Calculated properties

Crystal	Symmetry	Theory	Cohesive energy (E_c) [eV per atom]
chalcopyrite zinc tin diphosphide	No. 122	r2SCAN meta-GGA	3.14
Lu5Ge3	P63/mcm	r2SCAN meta-GGA	5.01